Simulation summary

* a-Si:H (49 at.% H, 1.760 g/cm3): r²SCAN+rVV10 (remark: a learned potential made the glass; this method failed its lab check; its conductivities tend to be low) thermal conductivity (Allen-Feldman, 300 K) 0.445 W/m-K, thermal diffusivity at 300 K 0.259 mm²/s
* a-Si₀.₄₄₉C₀.₅₅₁:H (31 at.% H, 2.325 g/cm3): r²SCAN+rVV10 (remark: a learned potential made the glass; this method failed its lab check; its conductivities tend to be low) thermal conductivity (Allen-Feldman, 300 K) 0.992 W/m-K, thermal diffusivity at 300 K 0.500 mm²/s